With r2SCAN meta-GGA, we obtain for WMoB2 (I-4m2) a unit-cell volume (16 atoms) of 165.1 Å³.
Calculations on InAlBP3 (Cm) with DFT (PBEsol) yield a cell volume of 220.8 Å³ and a number of formula units Z of 2.